Calculated properties

Formula & Space group & Functional & Re(ε) at 633 nm & Imaginary part of the relative permittivity at 633 nm \\
\hline
MgNiP & No. 62 & DFT (r2SCAN) & 6.8 & 6.1 \\
La3NiIr & C2/m & DFT (r2SCAN) & 0.52 & 17 \\
HfZrMnRu & No. 99 & DFT (r2SCAN) & 2.4 & 19 \\
TiIrAl & No. 189 & DFT (r2SCAN) & 8.5 & 28 \\
Ba₃Pd₂Ga₉ & No. 71 & DFT (r2SCAN) & -2.8 & 24 \\
Ba₆Pt₂NBr₃ & No. 12 & r2SCAN+rVV10 & 5.8 & 0.78 \\
CaAu₂P & No. 8 & DFT (r2SCAN) & 10 & 3.9 \\
Sc₈Ru₂Zn & No. 44 & DFT (r2SCAN) & 3.0 & 21 \\
Li2AgSn & Fm-3m & DFT (r2SCAN) & -2.1 & 13 \\
ZnCo4Se8 & F-43m & DFT (r2SCAN) & 6.1 & 14 \\
MgAgAs & Pnma & DFT (r2SCAN) & 22 & 13 \\
SrCu₂In₃ & No. 191 & DFT (r2SCAN) & -10 & 17 \\
Y₃Mg₃RhCuAu & No. 174 & DFT (r2SCAN) & -8.3 & 19 \\
LaGa₆ & No. 125 & DFT (r2SCAN) & -3.6 & 35 \\
Co8PdS8 & Fm-3m & DFT (r2SCAN) & 0.42 & 22 \\
LaMgCuGa & No. 216 & DFT (r2SCAN) & -8.2 & 22 \\
Ca₂AgZn₆ & No. 225 & DFT (r2SCAN) & -20 & 10 \\
Ag₂Ga₅Al₄ & No. 12 & DFT (r2SCAN) & -46 & 27 \\
ZrCu₆Al₆ & No. 71 & DFT (r2SCAN) & -1.1 & 20 \\
NbCuGeSi & No. 129 & DFT (r2SCAN) & 16 & 31 \\
SrAuZn₂Ge & No. 107 & DFT (r2SCAN) & 7.3 & 18 \\
SrIr & No. 194 & DFT (r2SCAN) & 2.9 & 15 \\
Ag2SbAsS4 & Imma & DFT (r2SCAN) & 34 & 24 \\
CrPdAs & No. 189 & DFT (r2SCAN) & 6.7 & 20 \\
YNi₂Si₃ & No. 139 & DFT (r2SCAN) & -2.1 & 13 \\
ScCoCuAl & No. 216 & DFT (r2SCAN) & -2.3 & 16 \\
Pd₈Bi₂Se & No. 12 & DFT (r2SCAN) & -2.1 & 21 \\
Zr₈C₅ & No. 166 & DFT (r2SCAN) & 2.4 & 14 \\
MgTaNi₄ & No. 216 & DFT (r2SCAN) & -3.3 & 22 \\
La₈Ir₃PtTe₄ & No. 166 & r2SCAN+rVV10 & 11 & 5.2 \\
MgAg₄Zn₂Ga₂ & No. 12 & DFT (r2SCAN) & -22 & 25 \\
Sc₄AsSe₂ & No. 63 & DFT (r2SCAN) & 0.41 & 11 \\